Calculated properties

Formula	Symmetry	Functional	Result
calcium cobalt antimonide (CaCoSb₂)	P4/nmm, no. 129	LDA	conventional cell volume 171.9 Å³; number of formula units Z 2
zabuyelite (Li₂CO₃)	-	PBE	cell volume V (Z = 4) 242.3 Å³
rubidium thallium nickel fluoride (Rb₄TlNi₃F₁₂)	Im3̄m, no. 229	r²SCAN+U	cell volume 604.8 Å³; number of atoms in the cell 40
OsPt₄ intermetallic	I4/m, no. 87	mBEEF	unit cell volume (10 atoms) 143.2 Å³; volume per atom 14.32 Å³
LiBe₂(BO₃)F₂	P1, no. 1	PBE	unit cell volume (Z = 1) 115.1 Å³
CoAlO3	R-3	PET-OMat-S (machine-learned potential)	unit-cell volume (hexagonal axes) 262.2 Å³; number of atoms in the cell 30
CGeSi₁₄	P4̄2m, no. 111	PBEsol	volume of the conventional unit cell 302.4 Å³; number of atoms in the cell 16
Y3ThP4	Cmmm	r²SCAN+rVV10	volume of the conventional unit cell 373.6 Å³; number of atoms in the cell 16
indium aluminum gallium selenide (In₂AlGaSe₆)	P1, no. 1	HSEsol	cell volume V (10 atoms) 266.3 Å³; volume per atom 26.63 Å³
calcium gallium aluminum oxide (Ca₄Ga₇AlO₁₆)	Pmn2₁, no. 31	r2SCAN	cell volume 568.4 Å³; number of formula units Z 2
Hf₂ZrGeO₈	I4̄2m, no. 121	r2SCAN	conventional cell volume (Z = 2) 261.0 Å³; volume per atom 10.88 Å³
B₆P	R3̄m, no. 166	PET-OMAD-S+D3(BJ) (machine-learned potential)	volume of the conventional unit cell (hexagonal axes) 357.6 Å³; number of atoms in the cell 42; volume per atom 8.514 Å³
Nb₂Ir₃Ru₃ intermetallic	P3̄m1, no. 164	HSE12s+SOC	volume of the unit cell (Z = 2) 229.4 Å³
scandium gallium aluminum phosphide (ScGaAl₂P₄)	P4/mmm, no. 123	SevenNet-0 (machine-learned potential)	volume of the unit cell (Z = 1) 137.4 Å³
manganese indium oxide (Mn₃In₅O₁₂)	P6̄m2, no. 187	r2SCAN	unit cell volume 240.8 Å³; number of formula units Z 1; volume per atom 12.04 Å³
potassium ytterbium selenide (KYbSe₂)	P6₃/mmc, no. 194	PBEsol	unit cell volume 217.8 Å³; number of formula units Z 2